Computed values

Formula & Space group & Method & Result \\
\hline
SnSiO$_{4}$ & P$\bar{6}$m2, no. 187 & DFT-r2SCAN & conventional cell volume 266.5 Å³; number of formula units Z 2; volume per atom 22.21 Å³ \\
TmNiGe2 & Cmcm & DFT-r2SCAN & volume of the unit cell (16 atoms) 273.1 Å³ \\
Na (sodium) & R$\bar{3}$m, no. 166 & DFT-PBEsol & cell volume V (hexagonal axes, 3 atoms) 108.8 Å³ \\
BaSrCa$_{2}$Zn$_{2}$N$_{4}$ & Amm2, no. 38 & r2SCAN+SOC & volume of the unit cell 373.5 Å³; number of formula units Z 2 \\
K$_{3}$OI & P4/mmm, no. 123 & DFT-PBEsol & unit cell volume 146.2 Å³; number of formula units Z 1; volume per atom 29.24 Å³ \\
Ta$_{5}$Co$_{4}$Mo & P4/mmm, no. 123 & DFT-r2SCAN & unit cell volume 145.2 Å³; number of formula units Z 1; volume per atom 14.52 Å³ \\
Pt3Zn & C2/m & DFT-r2SCAN & unit cell volume 118.6 Å³; number of formula units Z 2 \\
Bi3SbTe6 & Pm & PBE+D3(BJ) & unit cell volume 331.7 Å³; number of formula units Z 1 \\
Ga$_{2}$AlNP$_{2}$ & Imm2, no. 44 & DFT-PBEsol & volume of the unit cell (Z = 2) 198.9 Å³ \\
ReMoS$_{2}$Se$_{2}$ & P3m1, no. 156 & rev-vdW-DF2 & volume of the unit cell 113.1 Å³; number of atoms in the cell 6 \\
Al$_{5}$GaN$_{2}$P$_{3}$As & Cm, no. 8 & DFT-r2SCAN & unit cell volume 406.3 Å³; number of atoms in the cell 24 \\
K2PtCl6-type rubidium hexachlorotitanate & - & PET-MAD-S 1.6 (machine-learned potential) & unit cell volume 1004 Å³; number of atoms in the cell 36; volume per atom 27.90 Å³ \\